{"formula": "YIn3Si2", "sg": "P6/mmm", "xc": "PET-OMat-S (machine-learned potential)", "volume of the conventional unit cell [Å³]": 145.0, "number of formula units Z": 1, "volume per atom [Å³]": 24.17}
{"formula": "In2GeS", "sg": "R3m, #160", "xc": "SevenNet-0 (machine-learned potential)", "volume of the conventional unit cell (hexagonal axes) [Å³]": 349.5, "number of atoms in the cell": 12, "volume per atom [Å³]": 29.13}
{"formula": "Hf7Te", "sg": "Fm-3m, #225", "xc": "r2SCAN", "volume of the conventional unit cell (32 atoms) [Å³]": 698.2}
{"formula": "KScO2", "sg": "P63/mmc, #194", "xc": "PBEsol", "volume of the conventional unit cell [Å³]": 107.2, "number of atoms in the cell": 8}
{"formula": "C2H6Se6", "sg": "P21/c", "xc": "rVV10", "volume of the conventional unit cell [Å³]": 514.7, "number of atoms in the cell": 28}
{"formula": "Ga2BN2As", "sg": "Imm2", "xc": "SevenNet-0 (machine-learned potential)", "volume of the conventional unit cell [Å³]": 153.0, "number of atoms in the cell": 12}
{"formula": "Li3TaTe4", "sg": "P-43m, #215", "xc": "r2SCAN+rVV10", "volume of the conventional unit cell (Z = 1) [Å³]": 277.1, "volume per atom [Å³]": 34.64}
{"formula": "LiBiTi2O6", "sg": "P4/mmm, #123", "xc": "r2SCAN", "volume of the conventional unit cell (10 atoms) [Å³]": 114.9}
{"formula": "V3Cr2Al2", "sg": "R-3m, #166", "xc": "r2SCAN", "volume of the conventional unit cell (hexagonal axes, Z = 3) [Å³]": 288.1}
{"formula": "CsAuPb2", "sg": "Cmcm, #63", "xc": "r2SCAN", "volume of the conventional unit cell [Å³]": 560.8, "number of formula units Z": 4}
{"formula": "orthorhombic Ni2Ge", "xc": "PBE", "volume of the conventional unit cell (Z = 4) [Å³]": 143.8}
{"formula": "Y2S2Te", "sg": "P-3m1, #164", "xc": "r2SCANh", "volume of the conventional unit cell (Z = 1) [Å³]": 132.6}